DFT results

According to r²SCAN, Pd6GaSb (P4/mmm) has a states at Fermi level with spin-orbit coupling of 0.27 per eV per atom. At the r²SCAN+D3(BJ) level, a two-dimensional structure of copper(I) telluride (Cu2Te) (Cmcm) (2 layers) shows a cleavage energy of 0.79 J/m2. At the HSE06 level, bismuth tellurobromide (BiTeBr) (P3m1) shows a calculated least direct gap of 1.72 eV, a calculated band gap with spin-orbit coupling of 0.62 eV and a calculated least direct gap with spin-orbit coupling of 0.64 eV. As measured, it has a smallest direct gap of 0.59 eV (absorption edge) and an optical gap of 0.55 eV (E parallel to c). According to r²SCAN+rVV10, GaTh5Se4 (I4/m) has a states at Fermi level with spin-orbit coupling of 0.58 per eV per atom. At the HSE06 level, the AgBiSF2 (110) surface (Cmcm) (11.0 Å film) shows a surface ionization energy of 6.73 eV. According to r²SCAN, Sr2YAlS5 (Cmc2_1) (remark: without LO-TO splitting) has a highest zone-center phonon frequency of 515 cm-1. At the r²SCAN level, Zr5SiSb3 (P63/mcm) shows a volume of 21.0 Å³/atom. At the r²SCAN level, BaZnGaF7 (P21/c) shows a mean Bader basin volume (Ba) of 23.2 Å³, a mean Bader basin volume (Zn) of 8.6 Å³, a mean Bader basin volume (Ga) of 6.5 Å³ and a mean Bader basin volume (F) of 13.2 Å³. At the r²SCAN level, Gd4Zr3O12 (P-1) shows a mean linear thermal expansion (100 K) of 2.6 ppm/K, a mean linear thermal expansion (200 K) of 5.4 ppm/K, a mean linear thermal expansion (300 K) of 6.7 ppm/K, a mean linear thermal expansion (400 K) of 7.3 ppm/K, a mean linear thermal expansion (500 K) of 7.7 ppm/K and a mean linear thermal expansion (700 K) of 8.0 ppm/K. At the r²SCAN level, tin disulfide (SnS2) (Fd-3m) (at 1 GPa) shows a volume of 23.2 Å³/atom. At the G0W0+BSE level, ordered GaI0.5Cl0.5Br2 (P1) shows a binding energy of the lowest direct exciton of 0.848 eV and a refractive index at 589 nm with excitons of 2.192. According to r²SCAN, TiSnO4 (I4_1md) has a largest longitudinal e of 0.52 C/m², a largest longitudinal d of 2.0 pC/N, a largest shear d of 4.7 pC/N, a size of hydrostatic d of 1.2 pC/N, a largest longitudinal g of 2.5 mV m/N and a largest thickness coupling k2 of 0.1 %. According to HSE06, F on O's site next to Y on Zr's site in ZrSiO4 (I41/amd) (remark: the host may rearrange around F_O–Y_Zr(-2); the host may rearrange around F_O(-1)) has a binding energy (positive if they attract) (Fermi level at the host's own trapped electron's level) of -0.13 eV. At the HSE06 level, BaMgBe2Cl8 (R-3) shows a calculated least direct gap of 6.63 eV and a calculated band gap with spin-orbit coupling of 6.54 eV. According to HSE06, K3Lu3Se2S4 (C2/m) has a density of 4.870 g/cm³, a mean distance to the nearest neighbour of 2.855 Å, a lattice constant a of 6.913 Å, a lattice constant b of 11.99 Å, a lattice constant c of 7.639 Å and a β of the conventional cell of 90.17 °. At the PET-MAD-S 1.6 (machine-learned potential) level, ZnPbAsSb (Cc) shows a shear modulus (Hill average) of 22.56 GPa, a Young's modulus (Hill average) of 58.48 GPa, a Poisson's ratio (Hill average) of 0.296, a longitudinal speed of sound in a polycrystal of 3.438 km/s, a transverse speed of sound in a polycrystal of 1.851 km/s and an elastic Debye temperature of 198.9 K. At the PET-OMAD-S (machine-learned potential) level, MoRh6Si (P4/mmm) shows a lowest optical phonon at the zone centre (negative if imaginary) of 92.00 cm⁻¹. According to r²SCAN, CaAg5Al2 (Immm) has a formation energy of -0.11 eV/atom. According to vdW-DF-C09, Ta5W3 (R32) has a density of states within about 0.2 eV of the Fermi level of 1.074 states/eV per atom. According to r²SCAN, the point defect V_Ni^0 in thiospinel Ni2CoS4 (Ni-rich) has a unrelaxed formation energy of 3.12 eV and a change of net moment of 1.8 μB. At the r²SCAN level, BiPtSe (P2_13) shows a rms displacement along one axis at 0 K (Bi) of 0.032 Å, a rms displacement along one axis at 0 K (Pt) of 0.033 Å and a rms displacement along one axis at 0 K (Se) of 0.041 Å. According to r²SCAN, InAsS (P2_1/m) has a lowest optical phonon at the zone centre (negative if imaginary) of -30.55 cm⁻¹. According to HSE06, KCdAuSe2 (Cmme) has a calculated band gap of 2.45 eV. At the HSE06+D3 level, CrRuO5 (P4/n) shows a largest atomic moment of 0.81 μB and a magnetisation of 0.00 T.